BrPo (C2/m, monoclinic)
functional: r2SCAN+rVV10
cell volume V (Z = 8): 553.3 Å³

CoH6NaZn (P3m1, trigonal)
functional: DFT (r2SCAN)
volume of the unit cell: 105.0 Å³
number of atoms in the cell: 9

LiZrCu4 (F-43m)
functional: MS-PBEl
volume of the conventional unit cell: 330.8 Å³
number of atoms in the cell: 24

Ga2GeMgN4 (I-42m, tetragonal)
functional: PET-OMat-S (machine-learned potential)
volume of the conventional unit cell (16 atoms): 190.4 Å³

RbFeGaF6 (Imma)
functional: PBE+U
cell volume (Z = 4): 576.7 Å³

NiPdPt2O6 (Immm)
functional: r2SCAN+U
cell volume (Z = 4): 440.4 Å³

CRuSc2Sn (P4/mmm, tetragonal)
functional: DFT (r2SCAN)
unit cell volume: 83.10 Å³
number of atoms in the cell: 5

LaAg2AlIn (P4/mmm)
functional: DFT (r2SCAN)
cell volume V (10 atoms): 230.9 Å³

GeNiPdSi (P21, monoclinic)
functional: PET-OMat-S (machine-learned potential)
cell volume: 116.2 Å³
number of atoms in the cell: 8
volume per atom: 14.52 Å³

Sc5RhPd4 (P4/mmm)
functional: DFT (r2SCAN)
volume of the unit cell: 175.9 Å³
number of atoms in the cell: 10

Mo3Se5Te3V (P3m1, trigonal)
functional: r2SCAN+rVV10
volume of the unit cell: 269.7 Å³
number of atoms in the cell: 12
volume per atom: 22.47 Å³

cubic SrF2 (Fm-3m)
functional: BLYP
unit-cell volume (Z = 4): 209.4 Å³